According to r2SCAN meta-GGA, PtAl₇ (space group Fm3̄m) has a volume of 15.3 Å³/atom.
At the DFT-LDA level, platinum incorporated on the gold sublattice in BaAuCu (space group P6̄m2) (on 1 of 8 sublattice sites) (remark: doubtful: it includes the strain energy of another functional's geometry) shows a substitution energy of -0.23 eV.
At the HSE06 hybrid DFT level, ordered BeSn₀.₅Si₀.₅Sb₂ (space group I4̄) shows a volume of 26.1 Å³/atom.
According to r2SCAN+rVV10, Rb₂Ag₂ZrSeS₃ (space group P1) has an energy above hull of 39 meV/atom, a cohesive energy of 4.05 eV/atom and a density of 4.37 g/cm³.
At the HSE06 hybrid DFT level, Ba₃SnGe₂O₈ (space group P3̄m1) shows a theoretical band gap of 3.47 eV.
At the r2SCAN meta-GGA level, Cu2CdTiTe4 (space group I-42m) shows a hole mass (harmonic mean over directions) of 0.476 m_e.
According to DFT (PBEsol), ordered Ba₀.₅Ca₀.₅Zn₀.₅Cd₀.₅ (space group F4̄3m) has a lowest optical phonon at the zone centre (negative if imaginary) of 59.15 cm⁻¹ and an electrons' mean free path at 300 K of 4.103 nm.
At the r2SCAN+U level, MnSeO4 (space group Cmcm) (remark: without LO-TO splitting) shows a highest zone-center phonon of 932 cm-1.
At the r2SCAN+U level, Na₄CoO₄ (space group P1̄) shows a hole mass (at 11° from [11−1]) of 2.9 m_e and a hole mass (at 25° from a) of 17 m_e.
According to r2SCAN meta-GGA, Ba₂Pd₅Cu₅ (space group Pmmm) has a states at the Fermi level of 0.27 per eV per atom.
According to r2SCAN with HSE06 band edges, lithium incorporated on the strontium sublattice in strontium tungstate (space group P4/nbm) (at the allowed chemical potentials that minimize its formation energy) has a formation energy with Fermi level in mid gap of 1.00 eV.
At the r2SCAN shifted to the HSE06 gap level, Pt₂Sc₂O₇ (space group Fd3̄m) shows a refractive index at long wavelengths of 2.42, an electronic permittivity of 5.85, a refractive index at 589 nm of 2.51, a Abbe number of 23, an onset of direct absorption at 1 per μm of 4.10 eV and a theoretical onset above band gap of 0.54 eV.
At the HSE06+SOC level, CdSe0.0625Te0.9375/InAs0.125Sb0.875 on InAs0.125Sb0.875(110) (remark: a layer has next to no gap) shows a hole barrier from the first layer into the second of -0.672 eV, a theoretical first layer's gap of 1.213 eV and a theoretical second layer's gap of -0.019 eV.
According to r2SCAN+rVV10, a film of BaCu₂Se₂(101) on Bi₂Te₂Se(0001) has a work of separation of 0.362 J/m² and a shortest distance across of 2.72 Å.
According to r2SCAN meta-GGA, cesium metaphosphate (space group Pnma) has an electron effective mass of 0.48 m_e.
According to r2SCAN meta-GGA, RbPdF₅ (space group Imma) has a nearest neighbours (Pd–F) of 1.90 Å and a nearest neighbours (Rb–F) of 2.79 Å.
According to r2SCAN meta-GGA, Ni₃Rh₂Pt₄ (space group C2/m) has a sizes of spin moments (with spin-orbit coupling, Ni) of 0.97 μB, a sizes of spin moments (with spin-orbit coupling, Rh) of 0.85 μB, a sizes of spin moments (with spin-orbit coupling, Pt) of 0.33 μB and a net spin moment (with spin-orbit coupling) of 5.65 μB per formula unit.
At the r2SCAN+rVV10 level, Th₄GeAsSe₂ (space group P2/m) shows a states at the Fermi level of 0.62 per eV per atom.
At the QSGW level, NaLiTiF6 (space group P312) shows a theoretical smallest direct gap of 10.97 eV.
At the r2SCAN meta-GGA level, ScPdPtAg (space group Pmmm) shows a field gradient Vzz (Sc) of 1.38 ×10²¹ V/m², a field gradient's asymmetry (Sc) of 0.78, a quadrupole coupling size (Sc) of 7.34 MHz, a highest NQR line (Sc) of 1.47 MHz, a field gradient Vzz (Pd) of -7.48 ×10²¹ V/m² and a field gradient's asymmetry (Pd) of 0.65.
According to EAM (force field), TaMo₅ (space group Cmmm) (remark: without LO-TO splitting) has a highest zone-center phonon of 273 cm-1.
At the HSE06 hybrid DFT level, Mg₃WRh₄ (space group I4/mmm) shows a theoretical band gap of 0.00 eV.
According to r2SCAN meta-GGA, BaMgGe₂ (space group Pnma) has a shear modulus of 31.9 GPa, a Young's modulus of 77.5 GPa, a Poisson ratio of 0.21, a density of 4.92 g/cm³, a hydrostatic bulk modulus of 44.7 GPa and a universal anisotropy index of 0.66.
At the r2SCAN meta-GGA level, Ca₃Pd₇Al₂ (space group R3̄m) shows a mean Bader basin volume (Ca) of 14.1 Å³, a mean Bader basin volume (Pd) of 23.4 Å³ and a mean Bader basin volume (Al) of 7.3 Å³.
At the r2SCAN+rVV10 level, Sn3AsTe2 (space group I4/mmm) shows an electrons per atom (filled shells, Sn 5s) of 1.8, a band centre from the Fermi level (filled shells, Sn 5s) of -6.32 eV, an electrons per atom (filled shells, Sn 5p) of 2.0, an electrons per atom (filled shells, As 4s) of 1.7, a band centre from the Fermi level (filled shells, As 4s) of -10.55 eV and an electrons per atom (filled shells, As 4p) of 3.6.
At the r2SCAN+rVV10, against HSE06's band edges level, antimony incorporated on the sulfur sublattice in Mg₂CdSeS₂ (space group Cmc2₁) shows a defect's donor level, below the conduction-band bottom of 2.19 eV, a defect's acceptor level, above the valence-band top of 1.99 eV and a defect's deepest level, from the nearer band edge of 1.45 eV.
At the r2SCAN meta-GGA level, Ca3B2P4 (space group C2/c) shows a density of 2.63 g/cm³, an energy above competing phases of 236 meV/atom and a cohesive energy of 4.33 eV/atom.
According to r2SCAN meta-GGA, HoAgS₂ (space group P4₃2₁2) has a nearest neighbours (Ag–S) of 2.50 Å and a nearest neighbours (Ho–S) of 2.71 Å.
According to r2SCAN+rVV10, Zr₃InN (space group Pm3̄m) has a magnetic moment of 0.00 μB/atom.
According to r2SCAN meta-GGA, SrYBS₄ (space group P2₁/m) has an electron mass (along b) of 0.58 m_e, an electron mass (at 13° from c) of 0.59 m_e and an electron mass (at 13° from the normal to the bc plane) of 1.7 m_e.
According to r2SCAN meta-GGA, TmNiAl₄ (space group Cmcm) has a shear modulus of 66.8 GPa, a Young's modulus of 165 GPa, a Poisson ratio of 0.24, a density of 5.57 g/cm³, a hydrostatic bulk modulus of 104 GPa and a universal anisotropy index of 0.40.
According to r2SCAN meta-GGA, CaAg2Ge2 (space group I4/mmm) has a compliances at 0 K (S11 + S12) of 9.95 1/TPa, a compliances at 0 K (S13) of -4.45 1/TPa and a compliances at 0 K (S33) of 11.9 1/TPa.